DFT-r2SCAN gives LaCrO4(OH) (P21/c) a density-of-states mass of conduction electrons of 3.7 m₀, a 300 K effective density of conduction-band states NC of 1.8e+20 per cm³, a CB1–CB2 separation of 0.00 eV, an effective mass of holes of 3.4 m₀, a mh* (DOS) of 6.4 m₀ and a hole effective density of states (Nv) at room temperature of 4.1e+20 per cm³. DFT-r2SCAN predicts that K2TlPuO6 (No. 225) has a size of the spin moment per plutonium atom with spin-orbit interaction included of 1.10 μB. DFT-r2SCAN gives the V2H/4H-SiC(0001) metal-semiconductor junction an interface energy E_int of 1.25 J/m^2. DFT-r2SCAN gives 6H-perovskite Ba3YRu2O9 an electron effective mass of 9.50 m₀.